First-principles data

NiCo5Sc6 (space group Cmmm, #65); r2SCAN; E above hull 0.0 meV atom⁻¹; cohesion energy 4.70 eV/atom; electronic density of states at the Fermi level N(EF) 0.35 per eV per atom; Sommerfeld parameter γ from the bare DOS at EF 10.0 mJ/(mol K²); mass density 5.54 g/cm³
Sn3Pd4La2 (space group Cmce, #64); r2SCAN; E above hull 42 meV atom⁻¹; cohesion energy 4.62 eV/atom; electronic density of states at the Fermi level N(EF) 0.35 per eV per atom; Sommerfeld parameter γ from the bare DOS at EF 7.47 mJ/(mol K²); mass density 8.98 g/cm³; ΔHf (incl. SOC) -0.833 eV/atom
2H-VTe2; r²SCAN+rVV10; E above hull 139 meV atom⁻¹; cohesion energy 3.72 eV/atom; electronic density of states at the Fermi level N(EF) 0.36 per eV per atom; Sommerfeld parameter γ from the bare DOS at EF 2.55 mJ/(mol K²); mass density 6.60 g/cm³; ΔHf (incl. SOC) -0.403 eV/atom
PaNiRbTe3 (space group P21/m, #11); r²SCAN+rVV10; E above hull 52 meV atom⁻¹; cohesion energy 4.25 eV/atom; electronic density of states at the Fermi level N(EF) 0.33 per eV per atom; Sommerfeld parameter γ from the bare DOS at EF 4.68 mJ/(mol K²); mass density 6.38 g/cm³; ΔHf (incl. SOC) -0.908 eV/atom
Pt3Sr3Ge (space group C2/m, #12); r2SCAN; E above hull 68 meV atom⁻¹; cohesion energy 4.63 eV/atom; electronic density of states at the Fermi level N(EF) 0.38 per eV per atom; Sommerfeld parameter γ from the bare DOS at EF 6.30 mJ/(mol K²); mass density 8.75 g/cm³; ΔHf (incl. SOC) -0.835 eV/atom
CuNiLaCa (space group Amm2, #38); r2SCAN; E above hull 29 meV atom⁻¹; cohesion energy 3.80 eV/atom; electronic density of states at the Fermi level N(EF) 0.77 per eV per atom; Sommerfeld parameter γ from the bare DOS at EF 7.28 mJ/(mol K²); mass density 5.38 g/cm³
Nb3SrBa4O12 (space group Im-3m, #229); r2SCAN; E above hull 66 meV atom⁻¹; cohesion energy 6.27 eV/atom; electronic density of states at the Fermi level N(EF) 0.26 per eV per atom; Sommerfeld parameter γ from the bare DOS at EF 12.4 mJ/(mol K²); mass density 6.13 g/cm³
AlIrCoY2 (space group Imm2, #44); r2SCAN; E above hull 52 meV atom⁻¹; cohesion energy 5.37 eV/atom; electronic density of states at the Fermi level N(EF) 0.58 per eV per atom; Sommerfeld parameter γ from the bare DOS at EF 6.85 mJ/(mol K²); mass density 7.74 g/cm³; ΔHf (incl. SOC) -0.628 eV/atom
ScNiRhPt (space group Pmmm); r2SCAN; E above hull 4 meV atom⁻¹; cohesion energy 5.71 eV/atom; electronic density of states at the Fermi level N(EF) 0.64 per eV per atom; Sommerfeld parameter γ from the bare DOS at EF 6.08 mJ/(mol K²); mass density 11.53 g/cm³; ΔHf (incl. SOC) -0.754 eV/atom
Pu2K3O5F2 (space group I4/mmm, #139); r2SCAN; E above hull 101 meV atom⁻¹; cohesion energy 5.02 eV/atom; electronic density of states at the Fermi level N(EF) 0.93 per eV per atom; Sommerfeld parameter γ from the bare DOS at EF 26.3 mJ/(mol K²); mass density 5.86 g/cm³; ΔHf (incl. SOC) -2.986 eV/atom
AuCa2 (space group Pnma, #62); r2SCAN; E above hull 5 meV atom⁻¹; cohesion energy 3.17 eV/atom; electronic density of states at the Fermi level N(EF) 0.70 per eV per atom; Sommerfeld parameter γ from the bare DOS at EF 4.95 mJ/(mol K²); mass density 5.36 g/cm³; ΔHf (incl. SOC) -0.658 eV/atom
Am2Ge (space group P-62m, #189); r2SCAN; E above hull 12 meV atom⁻¹; cohesion energy 3.44 eV/atom; electronic density of states at the Fermi level N(EF) 0.81 per eV per atom; Sommerfeld parameter γ from the bare DOS at EF 5.73 mJ/(mol K²); mass density 11.34 g/cm³; ΔHf (incl. SOC) -0.644 eV/atom
InAgLa (space group P-62m, #189); r2SCAN; E above hull 26 meV atom⁻¹; cohesion energy 3.59 eV/atom; electronic density of states at the Fermi level N(EF) 0.57 per eV per atom; Sommerfeld parameter γ from the bare DOS at EF 3.99 mJ/(mol K²); mass density 7.73 g/cm³
Ba3Zn2Ge4 (space group C2/m); r2SCAN; E above hull 0.0 meV atom⁻¹; cohesion energy 3.35 eV/atom; electronic density of states at the Fermi level N(EF) 0.22 per eV per atom; Sommerfeld parameter γ from the bare DOS at EF 4.77 mJ/(mol K²); mass density 5.60 g/cm³
Bi4Au2Pt (space group Cmmm, #65); r²SCAN+rVV10; E above hull 115 meV atom⁻¹; cohesion energy 3.42 eV/atom; electronic density of states at the Fermi level N(EF) 0.43 per eV per atom; Sommerfeld parameter γ from the bare DOS at EF 7.07 mJ/(mol K²); mass density 12.51 g/cm³; ΔHf (incl. SOC) 0.060 eV/atom
Sc2Zn3Al (space group Fmmm); r2SCAN; E above hull 8 meV atom⁻¹; cohesion energy 3.12 eV/atom; electronic density of states at the Fermi level N(EF) 0.53 per eV per atom; Sommerfeld parameter γ from the bare DOS at EF 7.56 mJ/(mol K²); mass density 4.97 g/cm³
PdTh2 (space group I4/mcm, #140); r2SCAN; E above hull 1 meV atom⁻¹; cohesion energy 5.84 eV/atom; electronic density of states at the Fermi level N(EF) 0.97 per eV per atom; Sommerfeld parameter γ from the bare DOS at EF 6.87 mJ/(mol K²); mass density 11.86 g/cm³; ΔHf (incl. SOC) -0.527 eV/atom
PuLiRb2Br5 (space group Cmc21, #36); r²SCAN+rVV10; E above hull 14 meV atom⁻¹; cohesion energy 3.47 eV/atom; electronic density of states at the Fermi level N(EF) 0.07 per eV per atom; Sommerfeld parameter γ from the bare DOS at EF 1.44 mJ/(mol K²); mass density 4.62 g/cm³; ΔHf (incl. SOC) -1.833 eV/atom
In3LaBa2 (space group Cmmm, #65); r2SCAN; E above hull 54 meV atom⁻¹; cohesion energy 3.09 eV/atom; electronic density of states at the Fermi level N(EF) 0.44 per eV per atom; Sommerfeld parameter γ from the bare DOS at EF 6.30 mJ/(mol K²); mass density 5.82 g/cm³
CoNi5S8 (space group F-43m, #216); r2SCAN; E above hull 18 meV atom⁻¹; cohesion energy 4.17 eV/atom; electronic density of states at the Fermi level N(EF) 0.34 per eV per atom; Sommerfeld parameter γ from the bare DOS at EF 11.2 mJ/(mol K²); mass density 4.77 g/cm³
Al4ZnCo3 (space group P4/mmm, #123); r2SCAN; E above hull 44 meV atom⁻¹; cohesion energy 4.14 eV/atom; electronic density of states at the Fermi level N(EF) 0.22 per eV per atom; Sommerfeld parameter γ from the bare DOS at EF 4.16 mJ/(mol K²); mass density 5.94 g/cm³
Ir6NiFe2 (space group P42/mnm, #136); r2SCAN; E above hull 50 meV atom⁻¹; cohesion energy 6.36 eV/atom; electronic density of states at the Fermi level N(EF) 0.79 per eV per atom; Sommerfeld parameter γ from the bare DOS at EF 16.83 mJ/(mol K²); mass density 18.19 g/cm³; ΔHf (incl. SOC) -0.064 eV/atom
CoWB (space group P21/m, #11); r2SCAN; E above hull 44 meV atom⁻¹; cohesion energy 6.62 eV/atom; electronic density of states at the Fermi level N(EF) 0.46 per eV per atom; Sommerfeld parameter γ from the bare DOS at EF 3.21 mJ/(mol K²); mass density 13.87 g/cm³; ΔHf (incl. SOC) -0.314 eV/atom [experiment: CoWB (Pnma): density = 13.69 g/cm³]
Ti12ZnGa3 (space group P4/mmm); r2SCAN; E above hull 10 meV atom⁻¹; cohesion energy 4.42 eV/atom; electronic density of states at the Fermi level N(EF) 0.89 per eV per atom; Sommerfeld parameter γ from the bare DOS at EF 33.8 mJ/(mol K²); mass density 5.45 g/cm³